Task: estimate the DFT (r2SCAN) result for Sn2Ge3SeTe4 in Imm2 (remark: doubtful: the gap is so narrow that the bands may be crossed or inverted).
Answer: calculated smallest direct gap 0.346 eV

Q: What does r2SCAN+rVV10 give for NaPmIn2I6 in R3?
A: The mean electron effective mass is 2.40 m_e.

Task: estimate the SevenNet-0 (machine-learned potential) result for Sc2CS in R3m (+2% (0001) biaxial strain, out-of-plane dimension fixed).
Answer: energy relative to the unstrained cell 9.573 meV/atom and mean in-plane stress, positive in tension 4.836 GPa

Task: estimate the DFT (r2SCAN) result for Cr4GaC2As in P-6m2.
Answer: interband ε2 (0.5 eV) 25, interband ε2 (0.75 eV) 29, interband ε2 (1 eV) 28, interband ε2 (1.25 eV) 30, interband ε2 (1.5 eV) 27 and interband ε2 (2 eV) 25

Q: What does r2SCAN+rVV10 with HSE06 band edges give for a Te self-interstitial (Te(i)) in K2Te in Fm-3m (under the most favorable growth conditions for the defect) (remark: further charges may be stable)?
A: The formation energy with Fermi level in mid gap is 1.28 eV.

Task: estimate the DFT (r2SCAN) result for Ba3SrC8 in C2 (remark: without LO-TO splitting).
Answer: highest zone-center phonon frequency 1903 cm-1

Q: What does DFT (r2SCAN) give for La3Y5O12 in P1?
A: The electron density of states mass is 0.64 m_e, the effective density of conduction states at 300 K is 1.3e+19 per cm³, the distance to the next conduction band is 0.56 eV, the hole mass is 5.6 m_e, the hole density of states mass is 5.5 m_e and the effective density of valence states at 300 K is 3.2e+20 per cm³.

Q: What does r2SCAN with HSE06 band edges give for a Sc self-interstitial (Sc(i)) in YSc3O6 in Ia-3 (remark: further charges may be stable)?
A: The unpaired electrons (charge +3) is 0.00, the unpaired electrons (charge +2) is 1, the unpaired electrons (charge +1) is 2, the unpaired electrons (charge 0) is 1 and the unpaired electrons (charge -1) is 0.00.

Q: What does DFT (r2SCAN) give for Ag7Zn5In in Imm2?
A: The formation energy is -0.01 eV/atom.

Q: What does hybrid DFT (HSE06) give for a random alloy of Ga0.933Mo0.067As in F-43m?
A: The calculated band gap is 0.39 eV.

Task: estimate the r2SCAN+rVV10 result for the random-alloy phase of MoS1.879Te0.121 in R3m.
Answer: formation energy -0.94 eV/atom

Task: estimate the DFT (r2SCAN) result for CaBi2O6 in P-31m (300 K).
Answer: cubic forces at classical thermal displacements percent of harmonic 15, four phonon percent of heat carrying phonons scattering 4 and tunnelling percent of conductivity 3

Q: What does AM05 give for Pb3S2Te in P-3m1?
A: The formation energy is -0.43 eV/atom.

Task: estimate the r2SCAN+rVV10 result for Sn(TeO3)2(10-2) surface in P21/c.
Answer: surface energy 0.77 J/m2

Task: estimate the DFT (r2SCAN) result for La4PtIn12 in Im-3m.
Answer: reflectance (450 nm) 63 %, reflectance (550 nm) 67 %, reflectance (633 nm) 69 % and reflectance (650 nm) 69 %

Q: What does r2SCAN+rVV10 give for Y8SiP3Te4 in R-3m?
A: The electrons per atom (filled shells, Y 4d) is 2.1, the electrons per atom (filled shells, Si 3p) is 3.3, the band centre from the Fermi level (filled shells, Si 3p) is -1.94 eV, the electrons per atom (filled shells, P 3p) is 4.0, the band centre from the Fermi level (filled shells, P 3p) is -3.29 eV and the electrons per atom (filled shells, Te 5s) is 1.6.